Simulation summary

In4AlN5 (I-4m2) by GGA-PBEsol => volume of the unit cell 286.9 Å³, number of formula units Z 2
TaCo2B4 (Immm) by r²SCAN => volume of the unit cell (14 atoms) 116.8 Å³
CuIn3P2S2 (P-4m2) by HSE12s => volume of the unit cell (8 atoms) 188.8 Å³
sodium tetratungstate (C2) by r²SCAN => volume of the unit cell 523.3 Å³, number of atoms in the cell 38, volume per atom 13.77 Å³
antimony (P6_3/mmc) by PBE+D3(BJ) => volume of the unit cell 57.28 Å³, number of atoms in the cell 2, volume per atom 28.64 Å³
Zr2TeBr2 (P6_3/mmc) by r2SCAN+D4 => volume of the unit cell 252.7 Å³, number of formula units Z 2
Sr2CuO2ClI (I4mm) by GGA-PBEsol => volume of the unit cell (Z = 2) 280.1 Å³
Y4RuCo (I422) by r²SCAN => volume of the unit cell (Z = 2) 287.1 Å³
Ag3AuCd2Ge2S4Se4 (C2) by HSE => volume of the unit cell 802.0 Å³, number of formula units Z 2, volume per atom 25.06 Å³
LiBaBiI5Cl (P1) by GGA-PBEsol => volume of the unit cell (9 atoms) 348.4 Å³
Sr2ZrSnO6 (Fm-3m) by GGA-PBEsol => volume of the unit cell 550.0 Å³, number of atoms in the cell 40
Ti4CN3 (Pm-3m) by r2SCAN+rVV10 => volume of the unit cell 76.56 Å³, number of atoms in the cell 8
α-strontium metatantalate by SCAN => volume of the unit cell 469.1 Å³, number of atoms in the cell 36
TaAl (P-3m1) by EAM (force field) => volume of the unit cell (Z = 2) 70.74 Å³, volume per atom 17.68 Å³
Mg30FeVO32 (P4/mmm) by r2SCAN+U => volume of the unit cell 599.0 Å³, number of formula units Z 1
Fe5Pt6Mn (Cmmm) by r²SCAN => volume of the unit cell (Z = 2) 338.5 Å³
HfTaN2 (I4_1/amd) by GGA-PBEsol => volume of the unit cell 174.4 Å³, number of atoms in the cell 16, volume per atom 10.90 Å³
Ti3GaC2 MAX phase by GGA-PBEsol => volume of the unit cell (12 atoms) 146.8 Å³
IrRu (C2/m) by HSE => volume of the unit cell 108.6 Å³, number of formula units Z 4
Hf3Ta3N8 (P-6) by r²SCAN => volume of the unit cell 194.9 Å³, number of formula units Z 1
Cs4Mo2O7(O2) (P1) by r2SCAN+U => volume of the unit cell (Z = 4) 1342 Å³
SrYS2 (P6_3/mmc) by r²SCAN => volume of the unit cell (8 atoms) 191.9 Å³
WTaS3Se (P3m1) by PBE+D3(BJ) => volume of the unit cell (Z = 1) 112.1 Å³, volume per atom 18.68 Å³
TiRuIrAl (F-43m) by PET-OMat-S (machine-learned potential) => volume of the unit cell 226.7 Å³, number of atoms in the cell 16
Mg5STe3Se (Cm) by GGA-PBEsol => volume of the unit cell (20 atoms) 587.7 Å³
SnSi7 (P-43m) by GGA-PBE => volume of the unit cell (8 atoms) 177.1 Å³
In4Ga4As7P (Pm) by r²SCAN => volume of the unit cell 402.2 Å³, number of formula units Z 1, volume per atom 25.14 Å³
SrRh2Sb (R-3m) by r²SCAN => volume of the unit cell (hexagonal axes, Z = 3) 277.7 Å³, volume per atom 23.14 Å³
WSi12P6 (R-3) by r²SCAN => volume of the unit cell (hexagonal axes, Z = 3) 1121 Å³
Al5N2PAs2 (R3m) by GGA-PBEsol => volume of the unit cell (hexagonal axes, Z = 3) 507.0 Å³
TiV2Fe3 (P-3m1) by PET-OMat-S (machine-learned potential) => volume of the unit cell 73.29 Å³, number of formula units Z 1
Cu2HgSnS4 (I-42m) by GGA-PBEsol => volume of the unit cell (16 atoms) 334.2 Å³